When AlTeI in P21/m is calculated with r2SCAN+rVV10, the cell volume V is 219.1 Å³ and the number of formula units Z is 2.
When NaCuFe2S4 in Cm is calculated with r2SCAN+rVV10, the cell volume V is 341.1 Å³ and the number of formula units Z is 2.
When Bi in Fm-3m, No. 225 is calculated with DFT-PBEsol, the unit-cell volume (4 atoms) is 120.9 Å³.
We ran DFT-r2SCAN on CaGd2ThAs4 in I4/mmm and found that its unit-cell volume (Z = 2) is 423.4 Å³.